* MnS2 (manganese sulfide) in Pa-3, double counting: fixed, bands: r2scan, kelvin: 600: r2SCAN+DMFT at 600 K with a fixed double counting magnetic ions' share of the states at the poorer edge of the gap by DMFT, taken as 0 if there is no gap or a wide band sets it 0.00 %
* wurtzite GaN in P63mc, defect pair of a tin dopant on a gallium site and a manganese dopant on a gallium site (Sn_Ga–Mn_Ga): hybrid DFT (HSE06) transition level above valence band (+2/+1) 0.43 eV, transition level below conduction band (+2/+1) 2.77 eV, transition level above valence band (+1/0) 1.21 eV, transition level below conduction band (+1/0) 1.99 eV
* CaYO4 (calcium yttrium oxide) in Cm: DFT (r2SCAN) formation energy -2.56 eV per atom
* Pd5B2 (palladium boride) in C2/c, (001) facet, B (out of PdB) termination above Pd (out of PdB) and Pd: DFT (r2SCAN) outer atoms move out from slab middle (B) -2.17 Å